AsBr2SbSr4 (space group #11) / HSE06 hybrid DFT / conventional cell volume 568.3 Å³ / number of formula units Z 2
Na2NI (space group P-6m2) / r2SCAN meta-GGA / conventional cell volume (Z = 2) 192.0 Å³ / volume per atom 24.00 Å³
delafossite CuO2Y (space group #166) / DFT (PBEsol) / conventional cell volume (hexagonal axes, 12 atoms) 180.4 Å³
Fe7Ni2 (space group #164) / r2SCAN meta-GGA / conventional cell volume (Z = 1) 104.5 Å³